Simulation summary

LaRh2Si2N (I4/mmm, #139) by PET-OMat-S (machine-learned potential) -> unit-cell volume (12 atoms) 193.2 Å³, volume per atom 16.10 Å³
magnesium zinc oxide (Mg2ZnO3) (Cmc21, #36) by HSE06 -> unit-cell volume 284.4 Å³, number of formula units Z 4
4H-tin diselenide by CHGNet 0.3.0+D3(BJ) (machine-learned potential) -> cell volume V (6 atoms) 147.6 Å³
rock-salt calcium telluride by PBE+rVV10L -> unit cell volume (8 atoms) 256.6 Å³, volume per atom 32.07 Å³
Hf4NbMoC4N2 (C2) by PBEsol -> cell volume V (24 atoms) 272.9 Å³, volume per atom 11.37 Å³
Rb-Ba-Bi compound RbBaBi (P63/mmc, #194) by PBEsol -> volume of the conventional unit cell 243.7 Å³, number of atoms in the cell 6
cubic perovskite cesium tantalate by revTPSS -> conventional cell volume (Z = 1) 69.97 Å³
thallium strontium actinium sulfide (TlSr2AcS4) (P2/m, #10) by r2SCAN+rVV10 -> volume of the conventional unit cell (Z = 1) 228.9 Å³